Calculated properties

According to r²SCAN, Zr6Co2Ir (Immm, No. 71) has an average interband ε₂ between 800 and 2500 nm of 45.

At the r²SCAN level, the (201) surface of LaAu3Si2 (C2/m) shows a specific surface energy of 1.01 J m⁻².

According to r²SCAN+rVV10, YSe2S (Cmcm, No. 63) has a 400–700 nm absorption cross section per volume of a sphere in water in the small-particle limit of 31 μm²/μm³ and a 700–1350 nm absorption cross section per volume of a sphere in water in the small-particle limit of 0.74 μm²/μm³.

At the r²SCAN level, TaVCrRu (F-43m, No. 216) shows a plasma frequency of 3.38 eV, a root mean square (RMS) electron velocity on the Fermi surface of 4.28 ×10⁵ m/s and a figure of merit ρ0λ of 20.4 ×10⁻¹⁶ Ω m².

According to r²SCAN+rVV10, C14H10N2O4W (C2/c) has a nitrogen 2p occupation number per atom of 3.2, a centre of gravity of the occupied N 2p states with respect to the top of the valence band of -5.21 eV, a hydrogen 1s occupation number per atom of 0.6, a centre of gravity of the occupied H 1s states with respect to the top of the valence band of -6.73 eV, a tungsten 5d occupation number per atom of 5.0 and a centre of gravity of the occupied W 5d states with respect to the top of the valence band of -2.26 eV.

According to vdW-DF-C09, Sb4S2SeTe3 (Cm, No. 8) (remark: doubtful: it includes the strain energy of another functional's geometry) has a formation energy of -0.21 eV atom⁻¹.

At the PET-OMat, harmonic, on a structure that the potential relaxed and DFT didn't level, Gd2TaO5 (C2/m) shows a frequency of the softest zone-centre optic mode with a machine-learning interatomic potential (negative when imaginary) of 86 cm⁻¹, a MLIP highest zone-center phonon frequency without the non-analytical correction of 696 cm⁻¹, a lowest phonon frequency at cell-doubling wavevectors from a machine-learning potential (negative if imaginary) of 45 cm⁻¹, an imaginary soft-mode frequency from an ML potential (most negative value, 0 if none) of 0 cm⁻¹, a maximum phonon frequency (machine-learning potential) of 696 cm⁻¹ and a MLIP-predicted mean phonon wavenumber of 301 cm⁻¹.

According to r²SCAN+rVV10, C6H6CrN4S2 (P2_12_12_1, No. 19) has an E above hull of 267 meV per atom, a cohesive energy per atom of 4.75 eV atom⁻¹ and a density of 1.71 g/cm3.

At the r²SCAN level, CuSiAsS (R3m, No. 160) (T/K = 300) shows a cubic-to-harmonic force ratio in percent at classical thermal displacements of 17, a percentage contribution of four-phonon processes to the scattering of heat-carrying phonons of 14 and a percentage contribution of tunneling to thermal conductivity of 1.

At the r²SCAN+rVV10 and r²SCAN level, MgInAlSe4 (I-4, No. 82) shows an elastic tensor component C11 of 50.1 GPa, an elastic tensor component C12 of 23.2 GPa, an elastic tensor component C13 of 32.2 GPa, an elastic tensor component C33 of 49.6 GPa, an elastic tensor component C44 of 28.2 GPa and an elastic tensor component C66 of 21.9 GPa.

According to r²SCAN, Zr2Ru3Ga2 (C2/m, No. 12) has an average partial charge on zirconium by Bader partitioning of 1.59 e, an average partial charge on ruthenium by Bader partitioning of -1.09 e and an average partial charge on gallium by Bader partitioning of 0.04 e.

According to r²SCAN, Sc4Zr3Ge2N10 (P-3m1) has a net magnetization of 0.00 μ_B/atom.

At the r²SCAN level, CsIrF6 (R-3m, No. 166) shows a maximum site-projected spin moment of 1.329 μB and a median optical transition energy of 7.998 eV.

According to HSE06, Ga on Al's site in amorphous HfAl2O5 (mean over sites) (remark: this method missed its lab check; a learned potential made the glass) has a vertical transition level (-1 → 0) relative to the valence band maximum of 3.18 eV, a vertical defect level below Ec, charge state -1 to 0 of 2.54 eV, a vertical transition level (-2 → -1) relative to the valence band maximum of 2.44 eV and a vertical defect level below Ec, charge state -2 to -1 of 3.29 eV.

At the r²SCAN level, Ba4ScPu3O12 (Im-3m, No. 229) shows a density of states at the Fermi energy including spin-orbit interaction of 0.22 per eV per atom.

At the r²SCAN+rVV10 level, Sb3AsSe6 (P2_1/m, No. 11) shows a pressure coefficient of the band gap dE_g/dP of 37.2 meV/GPa, a calculated band gap volume deformation potential of -0.86 eV, a calculated derivative of the smallest direct gap with respect to ln V of -0.11 eV and a B of 23.1 GPa.

According to r²SCAN, a-Sn0.9Al0.1O1.95 deposited on GaN (remark: a learned potential made the glass) has a gate insulator density ρ_ins of 5.776 g/cm3 and an ε∞ of the gate dielectric of 3.879.

According to r²SCAN+rVV10 with HSE06 band edges, aluminum replacing germanium in BaCu2GeSe4 (P3_121, No. 152) (at the defect's most favorable μ limit) has a defect formation energy with EF halfway between the VBM and CBM of -0.07 eV.

At the r²SCAN with HSE06 band edges level, manganese replacing zinc in barium zincate (P3_121, No. 152) (at the defect's most favorable μ limit) shows a defect formation energy of the +3 charge state for EF at the valence band edge of -4.17 eV, a defect formation energy of the +2 charge state for EF at the valence band edge of -3.22 eV and a defect formation energy of the +1 charge state for EF at the valence band edge of -1.88 eV.

According to r²SCAN, Au8In2Si (Cm) has an electric field gradient (EFG) Vzz at indium nuclei of -6.27 ×10²¹ V/m², an In quadrupolar asymmetry parameter ηQ of 0.57, a modulus of the indium nuclear quadrupole coupling e²Qq/h of 117 MHz, a position of the highest-frequency peak in the indium NQR spectrum of 19.0 MHz, an electric field gradient (EFG) Vzz at silicon nuclei of 1.95 ×10²¹ V/m² and a Si quadrupolar asymmetry parameter ηQ of 0.87.

At the HSE06 level, the fluorine vacancy in SnB2O3F2 (P31m, No. 157) (remark: further charges may be stable) shows an ε(+/-) − Ev of 4.14 eV and an Ec − ε(+/-) of 1.66 eV.

At the HSE06 level, GaAl2BSb4 (Pm, No. 6) shows a harmonic mean of the directional hole effective masses of 0.158 mₑ and a mixing enthalpy with respect to Pmm2 GaAl3Sb4 and Pmm2 GaB3Sb4 of 63.70 meV per atom.

According to PBEsol, rock-salt potassium bromide (ε = +3% along [111], all other strain components zero) has an εs of 5.7. In experiments on unstrained KBr (Fm-3m), the static permittivity is 4.78 (298 K, at 2 MHz).

At the r²SCAN level, Ta4Nb3Mn (P4/mmm) shows a real dielectric function ε1(633 nm) of -4.8 and an imaginary part of the relative permittivity at 633 nm of 21.